## platinum (Pt)
r²SCAN results
DOS within ~0.2 eV of E_F: 1.741 states/eV per atom
mean Fermi velocity ⟨v_F⟩: 4.296 10⁵ m/s
Drude plasma energy ħω_p averaged over directions: 8.848 eV
ρ × λ (directional average): 3.604 10⁻¹⁶ Ω m²
expt.: plasma energy = 5.15 eV (fcc, optical)